First-principles data

crystal & space group & theory & result \\
\hline
Cd$_4$HgSe$_2$Te$_3$ & Imm2, no. 44 & DFT (PBE) & cell volume (20 atoms) 683.1 Å³ \\
sodium cyanate & Fdd2, no. 43 & DFT (PBE) & unit cell volume 1112 Å³; number of formula units Z 16 \\
zinc-blende AlP & F-43m & DFT (PBE) & cell volume V (Z = 4) 166.9 Å³ \\
Co2V3O10 & P-1 & DFT (r2SCAN) & unit cell volume (15 atoms) 137.6 Å³ \\
zinc-blende silver chloride & - & GFN1-xTB (tight binding) & unit cell volume (Z = 4) 221.5 Å³ \\
tantalum disilicide & P6/mmm, no. 191 & MACE-MPA-0 (machine-learned potential) & unit-cell volume 45.07 Å³; number of atoms in the cell 3 \\
KNaSeO$_4$ & P$\bar{3}$m1, no. 164 & MACE-MPA-0+D3(BJ) (machine-learned potential) & unit cell volume (Z = 2) 215.4 Å³ \\
IrNiSi2 & Pmc21 & PET-OMat-S (machine-learned potential) & conventional cell volume 106.5 Å³; number of atoms in the cell 8; volume per atom 13.32 Å³ \\
Mg$_2$SnPBr$_3$ & P4/nmm, no. 129 & r2SCAN+rVV10 & unit cell volume 383.6 Å³; number of atoms in the cell 14; volume per atom 27.40 Å³ \\
Sr2RhPt3Si4 & P-4m2 & DFT (r2SCAN) & unit cell volume 180.1 Å³; number of atoms in the cell 10 \\
CH3NH3F & R3m & r2SCAN+rVV10 & unit-cell volume (hexagonal axes) 219.2 Å³; number of atoms in the cell 27 \\
rubidium nickel chloride & Pm$\bar{3}$m, no. 221 & DFT (r2SCAN) & volume of the conventional unit cell 113.7 Å³; number of atoms in the cell 5 \\
KNi$_2$TeSe & Cmcm, no. 63 & DFT (PBEsol) & volume of the conventional unit cell 422.5 Å³; number of atoms in the cell 20; volume per atom 21.13 Å³ \\
TlNiRhCl$_6$ & P$\bar{3}$1m, no. 162 & r2SCAN+rVV10 & unit cell volume (Z = 2) 459.1 Å³ \\
Sn3Ge3Si2 & P3m1 & GFN1-xTB (tight binding) & unit cell volume 212.8 Å³; number of atoms in the cell 8 \\
beta-palladium hydride & - & r2SCAN+D3 & cell volume V 67.76 Å³; number of formula units Z 4 \\